Computed values

CeNi$_2$B$_2$C [I4/mmm, no. 139] | r²SCAN | mean Bader basin volume (Ce) 17.1 Å³ | mean Bader basin volume (Ni) 11.8 Å³ | mean Bader basin volume (B) 6.5 Å³ | mean Bader basin volume (C) 13.0 Å³
vertical MoSSe/GaGeTe heterostructure of monolayers | r²SCAN+rVV10 with HSE06 band edges | electron barrier from the lower sheet into the upper 0.120 eV
RbAgPuS$_3$ [Cmcm, no. 63] | r²SCAN+rVV10 | energy above hull 0.0 meV/atom | cohesive energy 4.24 eV/atom | density 5.79 g/cm³ | formation energy with spin-orbit coupling -1.423 eV/atom
RuSbP [Pmn2$_1$, no. 31] | r²SCAN | shear modulus 109 GPa | Young's modulus 265 GPa | Poisson ratio 0.21 | density 7.84 g/cm³ | hydrostatic bulk modulus 153 GPa | universal anisotropy index 0.46
Sr$_2$Pt$_4$Zn$_3$Al [P$\bar{4}$m2, no. 115] | LDA | formation energy -0.75 eV per atom
c-BN, Mg$_\text{B}$ center | HSE06 (remark: shallow levels aren't counted) | highest stable charge 1 e | lowest stable charge -1 e
ordered CdSe$_{0.2}$Te$_{0.8}$ [R3m, no. 160], -2% biaxial strain in the (0001) plane | PET-OMat-S (machine-learned potential) | volume 34.2 Å³ per atom
RuP$_4$ [C222$_1$, no. 20] | DD-RSH-CAM | calculated smallest direct gap 1.731 eV; vs experimental value: RuP4 (r, CdP4 type, P21/c): band gap 0.38 eV (powder, 300 to 500 K, thermal gap, twice the resistivity activation energy, resistivity vs temperature)